Calculated properties

- MoO32W7Zn16 [C2, monoclinic]: r2SCAN+U (remark: with spin-orbit coupling) E_compound − E_competing phases 162 meV atom⁻¹
- MnOS3Sr2 [P21, monoclinic]: r2SCAN meta-GGA crystallographic density D_x 3.72 g/cm3, E_compound − E_competing phases 69 meV atom⁻¹, E_coh 4.65 eV atom⁻¹
- Ti2TaPt [Ama2]: r2SCAN meta-GGA magnetic moment 0.00 Bohr magnetons per atom
- K2S4Sn [C2/m, monoclinic]: r2SCAN+rVV10 CBM effective mass 0.84 m_0
- V2Ru5Si [Pbam]: r2SCAN meta-GGA second-order elastic constant C11 506 GPa, second-order elastic constant C12 164 GPa, second-order elastic constant C13 196 GPa, second-order elastic constant C22 510 GPa, second-order elastic constant C23 210 GPa, second-order elastic constant C33 449 GPa
- HfSb2 [P4/nmm]: HISS+SOC electronic density of states near the Fermi level (within about 0.2 eV) 0.273 states/eV per atom
- B2 LaMg [Pm-3m], (111) surface, ending in half a plane of Mg over La: r2SCAN meta-GGA surface relaxation Δz of the outer Mg atoms (relative to the slab center, outward positive) -0.39 Å
- Ti2Rh [I4/mmm], -3% uniaxial strain along [001]: HSE06 hybrid DFT lowest zone-center optical phonon frequency (negative if imaginary) 182.4 cm-1
- C10H6CoN6NaO8 [P-1, triclinic]: r2SCAN+rVV10 rigidity modulus 12.0 GPa, Young's modulus E 31.0 GPa, Poisson ratio 0.30, crystallographic density D_x 2.12 g/cm3, incompressibility K 22.1 GPa, universal anisotropy index A^U 4.6
- Cd2P3SbSn2 [C2, monoclinic]: r2SCAN + SOC (remark: The undoped crystal's own electrons and holes change the coefficient by 10 μV/K or more up to 10¹⁸ per cm³ at 600 K and up to 10¹⁹ at 900 K, and the second set's often at heavier doping and lower temperature too. Those values, of which some even have their sign reversed, hang on the gap, and on giving electrons and holes the same relaxation time. r2SCAN usually makes a gap too narrow. HSE06 gives these bands a gap of 0.79 eV) electrical conductivity per relaxation time σ/τ of the undoped material in its most conductive direction at 300 K 0.00020 ×10¹⁸ per Ω m s, electrical conductivity per relaxation time σ/τ of the undoped material in its most conductive direction at 600 K 0.043 ×10¹⁸ per Ω m s, electrical conductivity per relaxation time σ/τ of the undoped material in its most conductive direction at 900 K 0.33 ×10¹⁸ per Ω m s, second-highest principal conductivity over scattering time at 300 K without doping 0.00017 ×10¹⁸ per Ω m s, second-highest principal conductivity over scattering time at 600 K without doping 0.038 ×10¹⁸ per Ω m s, second-highest principal conductivity over scattering time at 900 K without doping 0.29 ×10¹⁸ per Ω m s
- B6Ca [Pm-3m, cubic]: AM05 elastic constant C33 443 GPa, elastic constant C44 38.7 GPa, elastic constant C66 38.7 GPa
- FeInRh2 [P4/mmm, tetragonal], P4/mmm atomic arrangement with 67% mixed pairs: DFT (PBEsol) cell volume per atom 14.7 Å³ per atom
- InAlSb2 [I-42d], temperature: 600, bands: hse06, carriers: holes, doping: 19: AMSET without the carriers' screening of phonons (r2SCAN's bands fitted to HSE06's, with spin-orbit coupling) AMSET hole drift mobility at T = 600 K 149 cm²/Vs, second-best-axis μ_p at 600 K computed with AMSET 147 cm²/Vs, POP share of the total hole scattering rate at 600 K (pure crystal) 85 %, Fröhlich scattering rate for holes in the pristine material at 600 K 26.8 per ps, hole drift mobility μ computed using AMSET at a carrier density of 10¹⁹ cm⁻³ and 600 K 102 cm²/Vs, p-type conductivity at p = 10¹⁹ cm⁻³ and 600 K (AMSET) 164 S/cm
- Y6AsTe5 [C2/m]: r2SCAN+rVV10 DOS at E_F 0.46 per eV per atom
- SrMg4Pt [Pmma]: r2SCAN meta-GGA second-order elastic constant C44 31.4 GPa, second-order elastic constant C55 20.5 GPa, second-order elastic constant C66 34.3 GPa
- AgAu2La8 [C2/m, monoclinic]: r2SCAN meta-GGA (remark: metallic, and in good metals electrons carry most of the heat) B/G ratio 2.31, v_l 2.72 km/s, S-wave velocity V_S 1.42 km/s, mean sound velocity v_m 1.59 km/s, T_D 150 K, amorphous limit of the lattice thermal conductivity 0.31 W/m·K
- SbO(AsO4) [P212121], holes: r2SCAN + SOC (remark: The holes are so heavy that they may hop rather than move in bands, which the calculation assumes) thermopower at 600 K for a doping level of 1e+18 cm⁻³ 796 uV/K, thermopower at 600 K for a doping level of 1e+19 cm⁻³ 597 uV/K, thermopower at 600 K for a doping level of 1e+20 cm⁻³ 398 uV/K, thermopower at 600 K for a doping level of 1e+21 cm⁻³ 195 uV/K
- chalcopyrite MgP2Si, Al on the Mg site (Al_Mg), under the most favorable growth conditions for the defect: r2SCAN with HSE06 band edges (remark: further charges may be stable) defect formation energy at the valence band maximum (q = +1) -0.96 eV, defect formation energy at the valence band maximum (q = 0) 0.99 eV
- Mg4S2SeTe [Cm]: MS0 (remark: doubtful: it includes the strain energy of another functional's geometry) formation energy from the elements -1.28 eV atom⁻¹
- C30H30Dy2N2O16 [P-1, triclinic]: r2SCAN+rVV10 compression modulus 25 GPa
- Ag3ClS [P21, monoclinic]: r2SCAN shifted to the HSE06 gap calculated onset–gap separation (E_onset − E_gap) 0.50 eV, energy at which direct absorption first reaches 10 per micrometre 2.81 eV, 589 nm absorption coefficient due to k-conserving transitions 3.1 per μm, maximum theoretical PV efficiency for a 0.5-micrometer-thick absorber (direct absorption only) 18.9 %
- B2GaRh5 [Immm, orthorhombic]: r2SCAN meta-GGA average QTAIM atomic volume of Rh 14.5 Å^3, average QTAIM atomic volume of Ga 12.4 Å^3, average QTAIM atomic volume of B 6.3 Å^3
- Br9Cs3V2 [P63/mmc, hexagonal]: HSE06 hybrid DFT size of the largest magnetic moment inside any vanadium atomic sphere 1.81 Bohr magnetons
- AsOSbSr4 [I4mm, tetragonal], C on the As site (C_As), under the most favorable growth conditions for the defect: r2SCAN+rVV10 with HSE06 band edges E_form (E_F at midgap) 2.79 eV